DFT results

compound; symmetry; theory; remark; highest spin moment of any atom [Bohr magnetons]
Ca2ScOsO6; P21/c; r²SCAN; "not the ground state; doubtful: two programs disagree under PBEsol"; 1.382